DFT results

| Crystal | Symmetry | Functional | Calculated band gap E$_g$ [eV] |
|---|---|---|---|
| tetragonal LiCuAl$_2$S$_4$ | I$\bar{4}$ | optB88-vdW | 2.36 |
| rhombohedral Sr$_2$AuAs | R$\bar{3}$m | HSE06 hybrid DFT | 0.49 |